Computed values

Q: What does SevenNet-0 (machine-learned potential) give for Co2V2O7 (space group C2/m)?
A: The volume of the conventional unit cell is 274.3 Å³ and the number of formula units Z is 2.

Task: estimate the r²SCAN+U result for CdMn3In8O16 (space group P-4m2).
Answer: unit cell volume (Z = 1) 375.2 Å³

Task: estimate the PET-MAD-S 1.6 (machine-learned potential) result for BaSeO3 (space group P21/m).
Answer: cell volume V 174.5 Å³, number of atoms in the cell 10 and volume per atom 17.45 Å³

Task: estimate the HSEsol result for Mg5Cd24GeSe30 (space group C2).
Answer: volume of the unit cell 3318 Å³ and number of formula units Z 2